CaY3Al8 (R3m); r2SCAN meta-GGA; ΔH_f -0.5 eV atom⁻¹
NiPdTe6 (R-3); HSE06 hybrid DFT; calculated band gap in the presence of spin-orbit coupling 0.00 eV
Sr5Cr3F19 (P1); r2SCAN+U; energy offset ΔE to the next same-spin valence band 0.00 eV; energy separation between the spin-up and spin-down valence-band maxima 1.78 eV
MgCa₂S₃ (Immm); HSE06 hybrid DFT; calculated electronic band gap 3.7 eV
SiS₂ (silicon disulfide) (P2₁/c), at a temperature of 300 K; r2SCAN+rVV10; Λ_median of heat-carrying phonons 22 nm; thermal-conductivity-weighted median phonon group velocity 2.2 km s⁻¹; median lifetime of the phonons responsible for heat conduction 8.7 ps
WSeS (tungsten sulfoselenide) (P3̄m1), substitutional vanadium on the tungsten site; HSE06 hybrid DFT; acceptor level (0/1-) above E_v 0.32 eV; acceptor level (0/1-) below E_c 1.07 eV
Rb₂PuB₂O₆ (R3̄m); r2SCAN+U; electric field gradient V_zz at Rb 4.09 ×10²¹ V/m²; quadrupole asymmetry parameter for rubidium 0.02; magnitude of the Rb quadrupole coupling constant 13.2 MHz; highest-frequency Rb NQR line 6.60 MHz; electric field gradient V_zz at B 2.67 ×10²¹ V/m²; quadrupole asymmetry parameter for boron 0.01
Al₄₀Ni₁₆Ho₈C (Fmmm), spin-unpolarized; r2SCAN meta-GGA; ΔH_f -0.6 eV atom⁻¹
CuRe₂O₈ (copper(II) perrhenate) (P1̄); HSE06 hybrid DFT; calculated electronic band gap 3.7 eV
NiZnAs (F-43m); r2SCAN+rVV10; theoretical density 7.56 g/cm3; cohesive energy 3.48 eV atom⁻¹; density of states at the Fermi level 0.443 per eV per atom
NbGa₂Sr₃O₉ (P3̄m1); r2SCAN meta-GGA; mean atomic volume 12 Å^3/atom
OsAg₃Br₈ (C222); r2SCAN meta-GGA; Θ_CW -23 K
PtNiSc₂ (P4/mmm); r2SCAN meta-GGA; bare Drude plasma energy 6.48 eV; minimum principal-axis bare plasma energy ħω_p,min 6.30 eV; energy of the lowest plasmon mode 12.93 eV; −ε′/ε″ (633 nm) 0.34; solar absorptance of an opaque sample 39 %; luminous transmittance T_lum for a 10 nm thin film 48 %
Ba2CaBi2 (Cmc21), interstitial Ba; r2SCAN+rVV10 with HSE06 band edges (remark: further charges may be stable); FWHM at room temperature of the luminescence from hole capture by a centre of charge +1 0.25 eV
Ru2HfSi (Fm-3m); r2SCAN meta-GGA; energy separation ΔE to the next valence band 0.00 eV
Al₂MoTi₅ (I4/mmm); r2SCAN meta-GGA (remark: metallic, and in good metals electrons carry most of the heat); Pugh ratio (K/G) 2.04; longitudinal wave velocity 6.59 km s⁻¹; transverse wave speed c_T 3.59 km s⁻¹; v_m 4.00 km s⁻¹; θ_Debye 469 K; minimum lattice thermal conductivity κ_min 1.2 W m-1 K-1
FeBr2 (C2/m), on the lattice of MnBr2; rVV10; near-Fermi-level density of states (DOS, window half-width ≈ 0.4 eV) 0.876 states/eV per atom; G_H 9.58 GPa; VRH Young's modulus 24.33 GPa; largest local spin magnetic moment μ_spin 3.496 Bohr magnetons; polycrystalline Poisson's ratio ν (Hill average) 0.269 [expt.: unstrained FeBr2 (CdI2 type, P-3m1): ordered moment 4.4 μB (for Fe, extrapolated to 0 K)]
Ni₂Fe₃SnP₆O₂₄ (R3); r2SCAN+U; Fermi-level DOS projected onto Ni 3d orbitals (per eV per Ni atom) 0.076; Fermi-level DOS projected onto Fe 3d orbitals (per eV per Fe atom) 0.23; Fermi-level DOS projected onto Sn 5s orbitals (per eV per Sn atom) 0.001; Fermi-level DOS projected onto Sn 5p orbitals (per eV per Sn atom) 0.003; Fermi-level DOS projected onto P 3p orbitals (per eV per P atom) 0.004; Fermi-level DOS projected onto O 2p orbitals (per eV per O atom) 0.36
KZn2(BO3)Cl2 (R32), N on O's site; r2SCAN with HSE06 band edges; E_ZPL (hole capture, initial charge -1) 3.11 eV; relaxation energy for hole capture in charge state -1 1.04 eV; avg. phonon energy (h⁺ capture at q = -1) 88 meV; classical barrier height E_b for nonradiative h⁺ capture at q = -1 1.04 eV; emission peak energy for radiative hole capture in charge state -1 2.07 eV; FWHM at room temperature of the luminescence from hole capture by a centre of charge -1 0.74 eV
CuSO4·H2O (P-1); r2SCAN+U; ΔE_hull 0.0 meV per atom; theoretical density 3.35 g/cm3
YKS₂ (R3̄m), at a temperature of 300 K; r2SCAN+rVV10; phonon thermal conductivity 5.8 W m-1 K-1; isotopically pure lattice thermal conductivity 5.8 W m-1 K-1; phonon thermal conductivity for a grain size of 100 nm 4.3 W m-1 K-1; phonon thermal diffusivity 3.8 mm²/s; constant-volume heat capacity 1.52 MJ/(m³ K); heat-capacity-weighted anharmonic linewidth-to-frequency ratio in percent 1.2
BaB₂Se₄ (Cccm); r2SCAN+rVV10 shifted to the HSE06 gap; long-wavelength refractive index 2.30; clamped-ion dielectric permittivity ε(∞) 5.30; n(589 nm) 2.40; long-wavelength refractive-index anisotropy 0.143; optical birefringence at 589 nm 0.165; direct absorption onset at α = 1 μm⁻¹ 3.65 eV
Pt2AuTe3 (P-3m1); r2SCAN meta-GGA; mean atoms-in-molecules (AIM) charge on Pt -0.40 e; mean atoms-in-molecules (AIM) charge on Au -0.08 e; mean atoms-in-molecules (AIM) charge on Te 0.29 e
BiBa₄AsO (I4mm); r2SCAN meta-GGA; magnetic moment 0.0 μ_B/atom
Ge₇S₂Se₂Te₃ (R3̄m); DFT-LDA (remark: doubtful: the gap is so narrow that the bands may be inverted); average electron effective mass 0.09 m₀
ZnV₄C₂S (P6̄m2); HSE06 hybrid DFT; calculated electronic band gap 0.0 eV
BaPuO₈Te₂ (C2/m); r2SCAN+rVV10; in-plane effective mass of holes 13 m₀; hole density-of-states effective mass 12 m₀; N_V (300 K) 9.9e+20 cm⁻³; energy offset ΔE to the next same-spin valence band 0.18 eV; energy separation between the spin-up and spin-down valence-band maxima 0.31 eV
BBr₃ (boron tribromide) (P6₃/m), under 4 GPa; HSE06+D3; volumetric change -29.29 %
GaYF₆ (Fm3̄m); r2SCAN+D3(BJ)-ATM; lowest q = 0 optical phonon frequency ν_opt (minus sign if imaginary) -37.85 1/cm; one-third of the trace of the high-frequency dielectric tensor 1.966; orientationally averaged refractive index in the long-wavelength limit 1.402; birefringence Δn (n_e − n_o) 0.000
ZrCuGa (P-6m2), (11-20) surface, 4.1 Å film; GGA-PBEsol; surface energy γ 1.9 J m⁻²
IrGe4 (Ccce); r2SCAN meta-GGA; elastic constant C44 32.1 GPa; elastic constant C55 97.6 GPa; elastic constant C66 51.4 GPa
Ti₄CdCu₃O₁₂ (Im3̄); HSE06 hybrid DFT; calculated electronic band gap 3.2 eV